Calculated properties

crystal & space group & method & result \\
\hline
C18H11ClN2S & P-1 & r²SCAN+rVV10 & shortest C–H distance 1.08 Å; shortest C–N distance 1.16 Å; shortest C–C distance 1.39 Å; shortest C–Cl distance 1.74 Å; shortest C–S distance 1.76 Å \\
UPbO$_{4}$ & C2/c & r2SCAN & shortest U–O distance 2.00 Å; shortest Pb–O distance 2.31 Å \\
C$_{11}$H$_{10}$N$_{4}$O$_{3}$ & P$\bar{1}$ & r²SCAN+rVV10 & shortest H–N distance 1.02 Å; shortest C–H distance 1.08 Å; shortest C–O distance 1.24 Å; shortest C–N distance 1.33 Å; shortest C–C distance 1.38 Å \\
Zn$_{2}$Pd$_{8}$Rh & C2/m & r2SCAN & shortest Rh–Pd distance 2.69 Å; shortest Pd–Zn distance 2.70 Å \\